Calculated properties

DFT (LDA) gives Cr$_{4}$MnFeB$_{4}$ (P4/m) (remark: another spin order may be lower) a net moment m per formula unit of 1.99 Bohr magnetons.
DFT-r2SCAN predicts that Mn$_{5}$Ga$_{2}$Al (I4/mmm) has a net moment m per formula unit of 0.00 Bohr magnetons.
DFT (LDA) predicts that C10H8Br2F2Sb2Ni (P-1) has a net moment m per formula unit of 0.00 Bohr magnetons.
DFT-PBE gives IrRhCo$_{2}$ (R$\bar{3}$m) (remark: another spin order may be lower) a net moment m per formula unit of 3.91 Bohr magnetons.
r²SCAN+rVV10 gives LiInHPO3 (C2) a net moment m per formula unit of 0.00 Bohr magnetons.
DFT-r2SCAN predicts that Si10C9 (C222) has a net moment m per formula unit of 0.00 Bohr magnetons.
DFT-PBE predicts that MnSn$_{2}$ (I4/mcm) (remark: other calculations of this phase find no net moment) has a net moment m per formula unit of 2.07 Bohr magnetons.
r²SCAN+rVV10 gives BiSBr (C2/m) a net moment m per formula unit of 0.00 Bohr magnetons.
r²SCAN+U gives Rb$_{2}$Co(H$_{2}$P$_{2}$O$_{7}$)$_{2}$·2H$_{2}$O (P$\bar{1}$) a net moment m per formula unit of 3.00 Bohr magnetons.
r²SCAN+U predicts that Sr$_{2}$MnFeO$_{6}$ (Fm$\bar{3}$m) has a net moment m per formula unit of 7.51 Bohr magnetons.
r²SCAN+rVV10 gives Rb$_{4}$Hf$_{11}$Te$_{24}$ (P$\bar{3}$1m) a net moment m per formula unit of 0.00 Bohr magnetons.
r²SCAN+rVV10 predicts that OsSBr$_{9}$ (R3) has a net moment m per formula unit of 0.00 Bohr magnetons.
r²SCAN+D4 gives GaTeCl (Pnnm) a net moment m per formula unit of 0.00 Bohr magnetons.
DFT-r2SCAN predicts that NiTa$_{3}$S$_{6}$ (P6$_{3}$22) has a net moment m per formula unit of 0.00 Bohr magnetons.
DFT-r2SCAN predicts that Zr$_{2}$Pd$_{3}$ZnIn$_{2}$ (R3m) has a net moment m per formula unit of 0.00 Bohr magnetons.
r²SCAN+rVV10 gives Pb6I7Br7 (C2/m) a net moment m per formula unit of 0.00 Bohr magnetons.
DFT-r2SCAN predicts that Ru3Ag2Co7 (P3m1) (remark: another spin order may be lower) has a net moment m per formula unit of 12.48 Bohr magnetons.
DFT-PBEsol gives CdFe2SiO6 (P-3m1) (remark: another spin order may be lower) a net moment m per formula unit of 6.63 Bohr magnetons.
r²SCAN+rVV10 predicts that Bi$_{2}$Mg$_{8}$Te$_{5}$ (P3m1) has a net moment m per formula unit of 0.00 Bohr magnetons.
r²SCANh gives Sr$_{16}$Ti$_{6}$IrTaO$_{32}$ (P2/m) a net moment m per formula unit of 0.00 Bohr magnetons.
optB86b-vdW+U+SOC predicts that Sc$_{2}$RuFeO$_{6}$ (P4/mmm) (remark: another spin order may be lower) has a net moment m per formula unit of 5.82 Bohr magnetons.
r²SCAN+U predicts that Rh2O3(II)-type Fe$_{2}$O$_{3}$ has a net moment m per formula unit of 0.00 Bohr magnetons.
r²SCAN+rVV10 predicts that AlSn$_{2}$Bi (P3m1) has a net moment m per formula unit of 0.00 Bohr magnetons.
r²SCAN+U gives PuAgF₆ (R3̄, rhombohedral) a net moment m per formula unit of 3.00 Bohr magnetons.